With LDA, we obtain for orthorhombic ScGe₂ (Cmcm, #63) a volume of the conventional unit cell (12 atoms) of 206.9 Å³.
Calculations on monoclinic KBiP₂Se₆ (P2₁, #4) with r2SCAN+rVV10 yield a volume of the unit cell of 540.2 Å³ and a number of atoms in the cell of 20.
Calculations on cubic YAu₂Al (Fm3̄m, #225) with HSE06 yield a unit cell volume (Z = 4) of 313.8 Å³.
Calculations on monoclinic Sc₆YInAl₄N₁₂ (Cm, #8) with r²SCAN yield a unit cell volume (48 atoms) of 645.6 Å³.